{"compound": "Dy2O3", "space_group": "P-3m1", "system": "Zr on Dy's site, in the growth that favours it most", "method": "r2SCAN with HSE06 band edges", "formation energy (charge +1, Fermi level at VBM) [eV]": -3.54, "formation energy (charge -1, Fermi level at VBM) [eV]": 6.68}
{"compound": "CaGe4O9", "space_group": "C2", "system": "Ge on Ca's site, in the growth that favours it most", "method": "r2SCAN with HSE06 band edges", "formation energy (charge +2, Fermi level at VBM) [eV]": -2.26, "formation energy (charge +1, Fermi level at VBM) [eV]": -0.44, "formation energy (charge 0, Fermi level at VBM) [eV]": 1.41}
{"compound": "Y5ScN6", "space_group": "C2/m", "system": "Y on Sc's site, in the growth that favours it most", "method": "r2SCAN with HSE06 band edges", "remark": "Its formation energy is below zero at every Fermi level, so either the crystal takes up this defect in bulk, or a competing phase that would limit it isn't listed", "formation energy (charge 0, Fermi level at VBM) [eV]": -0.33}
{"compound": "Mg2Zn3SeS4", "space_group": "I-4m2", "system": "interstitial H, in the growth that favours it most", "method": "r2SCAN with HSE06 band edges", "formation energy (charge +1, Fermi level at VBM) [eV]": 0.07, "formation energy (charge -1, Fermi level at VBM) [eV]": 4.26}
{"compound": "HgCu₂O₄", "space_group": "I4₁/a", "system": "lanthanum on the mercury site, in equilibrium with the phases into which the crystal would decompose", "method": "r2SCAN with HSE06 band edges", "remark": "further charges may be stable", "formation energy (charge +1, Fermi level at VBM) [eV]": -1.54}
{"compound": "B-Ta2O5", "space_group": "C2/c", "system": "interstitial O, in the growth that favours it most", "method": "r2SCAN with HSE06 band edges", "formation energy (charge +2, Fermi level at VBM) [eV]": 0.37, "formation energy (charge +1, Fermi level at VBM) [eV]": 1.83, "formation energy (charge 0, Fermi level at VBM) [eV]": 3.00, "formation energy (charge -1, Fermi level at VBM) [eV]": 5.81, "formation energy (charge -2, Fermi level at VBM) [eV]": 8.19}
{"compound": "AgTmSe₂", "space_group": "P2₁2₁2₁", "system": "antisite thulium on the silver sublattice, in the growth that favours it most", "method": "r2SCAN with HSE06 band edges", "remark": "further charges may be stable", "formation energy (charge +2, Fermi level at VBM) [eV]": 0.16}
{"compound": "Al₂Sr₃As₄", "space_group": "C2/c", "system": "interstitial arsenic, in the growth that favours it most", "method": "r2SCAN+rVV10 with HSE06 band edges", "formation energy (charge +1, Fermi level at VBM) [eV]": 0.94, "formation energy (charge -2, Fermi level at VBM) [eV]": 4.71, "formation energy (charge -3, Fermi level at VBM) [eV]": 6.72}
{"compound": "orthorhombic Sr₂Si", "system": "sodium on the strontium site, site 4c at 0.15 0.25 0.58, in the growth that favours it most", "method": "r2SCAN with HSE06 band edges", "formation energy (charge 0, Fermi level at VBM) [eV]": 0.98, "formation energy (charge -1, Fermi level at VBM) [eV]": 1.00}
{"compound": "4H-ZnS", "space_group": "P6₃mc", "system": "hydrogen at an interstitial site, in the growth that favours it most", "method": "r2SCAN with HSE06 band edges", "formation energy (charge +1, Fermi level at VBM) [eV]": 0.37, "formation energy (charge -1, Fermi level at VBM) [eV]": 4.70}
{"compound": "HgMgS₂", "space_group": "P3m1", "system": "lithium on the mercury site, in the growth that favours it most", "method": "r2SCAN with HSE06 band edges", "formation energy (charge +1, Fermi level at VBM) [eV]": 0.27, "formation energy (charge -1, Fermi level at VBM) [eV]": 1.10}
{"compound": "VBiCa₂O₆", "space_group": "Cmc2₁", "system": "tin on the bismuth site, in the growth that favours it most", "method": "r2SCAN with HSE06 band edges", "formation energy (charge +1, Fermi level at VBM) [eV]": -0.74, "formation energy (charge 0, Fermi level at VBM) [eV]": 1.32, "formation energy (charge -1, Fermi level at VBM) [eV]": 3.55}
{"compound": "LuTlTe₂", "space_group": "R-3m", "system": "thallium vacancy, in the growth that favours it most", "method": "r2SCAN+rVV10 with HSE06 band edges", "remark": "Its formation energy is below zero at every Fermi level, so either the crystal takes up this defect in bulk, or a competing phase that would limit it isn't listed", "formation energy (charge 0, Fermi level at VBM) [eV]": -0.30, "formation energy (charge -1, Fermi level at VBM) [eV]": -0.29}
{"compound": "C₁₆H₁₆O₅S", "space_group": "P-1", "system": "fluorine on the oxygen site, site 2i at 0.1 0.23 0.45, in equilibrium with the phases into which the crystal would decompose", "method": "r2SCAN+rVV10 with HSE06 band edges", "remark": "further charges may be stable", "formation energy (charge +1, Fermi level at VBM) [eV]": -0.05, "formation energy (charge 0, Fermi level at VBM) [eV]": 1.05, "formation energy (charge -1, Fermi level at VBM) [eV]": 5.58}
{"compound": "Ruddlesden-Popper Al₂La₂SrO₇", "space_group": "I4/mmm", "system": "antisite lanthanum on the strontium sublattice, in the growth that favours it most", "method": "r2SCAN with HSE06 band edges", "remark": "further charges may be stable", "formation energy (charge +1, Fermi level at VBM) [eV]": -3.99, "formation energy (charge 0, Fermi level at VBM) [eV]": 0.36}
{"compound": "kyawthuite (BiSbO₄)", "system": "nitrogen on the oxygen site, site 8f at 0.19 0.46 0.68, in the growth that favours it most", "method": "r2SCAN with HSE06 band edges", "formation energy (charge +1, Fermi level at VBM) [eV]": 2.04, "formation energy (charge 0, Fermi level at VBM) [eV]": 3.29, "formation energy (charge -1, Fermi level at VBM) [eV]": 5.37}